Computed values

compound; symmetry; functional; result
intermetallic V3Co2Ir; No. 12; DFT-r2SCAN; "unit cell volume 146.6 Å³; number of formula units Z 2"
C23H14Br2O; No. 2; r2SCAN+rVV10; unit cell volume (Z = 2) 873.6 Å³
tantalum niobium oxide TaNbO5; No. 31; DFT-PBEsol; "unit-cell volume 193.7 Å³; number of atoms in the cell 14; volume per atom 13.83 Å³"
lanthanum iridium boride La2Ir5B4; No. 69; DFT-r2SCAN; "volume of the conventional unit cell 637.1 Å³; number of formula units Z 4; volume per atom 14.48 Å³"
Ge5 Hf1 N8; No. 82; DFT-r2SCAN; cell volume V (Z = 2) 335.3 Å³
Al6 As2 P3 Sb1; No. 25; DFT-r2SCAN; "cell volume V 271.7 Å³; number of atoms in the cell 12"
nickel rhodite (NiRh2O4); No. 141; r2SCAN+U; "cell volume V 305.5 Å³; number of atoms in the cell 28; volume per atom 10.91 Å³"
Sb3 Sc1 Se2 Te4; No. 160; PBE+D3(BJ); "volume of the unit cell (hexagonal axes) 872.9 Å³; number of formula units Z 3"
intermetallic NaAg2; No. 227; DFT-PBE; "cell volume (Z = 8) 515.4 Å³; volume per atom 21.47 Å³"
TaWMo; I4mm; DFT-PBEsol; "volume of the conventional unit cell 96.66 Å³; number of formula units Z 2; volume per atom 16.11 Å³"
alpha-titanium; -; MACE-MPA-0 (machine-learned potential); unit-cell volume (2 atoms) 34.55 Å³
Al3 P1 Sb2; No. 44; DFT-PBEsol; "cell volume V 312.0 Å³; number of atoms in the cell 12; volume per atom 26.00 Å³"